DFT results

BaAgAuGeS4 (C2)
functional: r2SCAN+rVV10
NN Ge–S separation: 2.21 Å
NN Au–S separation: 2.34 Å
NN Ag–S separation: 2.46 Å
NN Ba–S separation: 3.25 Å

cubic indium phosphide (110)/orthorhombic barium zinc fluoride (010)
functional: r2SCAN+rVV10 with HSE06 band edges
valence band lineup (InP measured from BaZnF4): 4.60 eV
conduction band lineup (InP measured from BaZnF4): -1.18 eV

ReMnIr6 (P4/mmm)
functional: DFT-r2SCAN
resistivity–mean free path product along the worst axis: 27.4 ×10⁻¹⁶ Ω m²

film of Pd5In3 on AlGaN2(000-1)
functional: r2SCAN with HSE06 band edges
remark: this method failed its lab check
Φ_Bn: 3.04 eV
Φ_Bp: 1.14 eV